Within DFT-r2SCAN, Li2LaAlO4 (I-42m) (+2.4% biaxial strain in the (110) plane, other dimensions held) is found to have a lowest q = 0 optical phonon frequency ν_opt (minus sign if imaginary) of 148.9 1/cm, an average high-frequency dielectric constant of 3.517 and a direction-averaged n(0) of 1.875.
Within DFT-r2SCAN, CsNaLiTaS4 (I-4) (at 3 GPa) is found to have a lowest q = 0 optical phonon frequency ν_opt (minus sign if imaginary) of 50.60 1/cm, an average high-frequency dielectric constant of 4.105, a direction-averaged n(0) of 2.026 and a linear birefringence (e-ray index minus o-ray index) of 0.039.
Within DFT-PBEsol, KIrTe2 (P-3m1) is found to have a lowest q = 0 optical phonon frequency ν_opt (minus sign if imaginary) of 89.68 1/cm.
CsLiOsO4 (I-4) was studied in MACE-MPA-0 (machine-learned potential), where its lowest q = 0 optical phonon frequency ν_opt (minus sign if imaginary) equals 64.66 1/cm.